DFT results

formula; symmetry; theory; result
AgFeBr4; P-42c; r²SCAN+U+rVV10 shifted to the HSE06 gap; "calculated offset of the absorption onset above the band gap 0.14 eV; direct absorption edge (α = 10 μm⁻¹) 2.74 eV; direct-transition absorption coefficient α(589 nm) 0.00 per μm; ideal solar cell efficiency for a 0.5 μm thick absorber with direct absorption only 9.0 %"
Ag3Cl2F; Cmc21; DFT-r2SCAN; "energy above the convex hull 13 meV per atom; cohesion energy 2.82 eV/atom; crystallographic density Dx 5.83 g/cm^3"
ThZnAsN; R-3m; DFT-r2SCAN; "EFG tensor eigenvalue Vzz for Th 11.4 ×10²¹ V/m²; EFG asymmetry parameter η at the Th site 0.00; magnitude of e²qQ/h at the Th site 861 MHz; highest NQR transition frequency for Th 258 MHz; EFG tensor eigenvalue Vzz for Zn 2.67 ×10²¹ V/m²; EFG asymmetry parameter η at the Zn site 0.00"
LiCl·H2O; Cmcm; DFT-r2SCAN; "b-axis hole mass mh,b 1.2 m_0; hole effective mass along [001] 3.8 m_0; a-axis hole mass mh,a 10 m_0"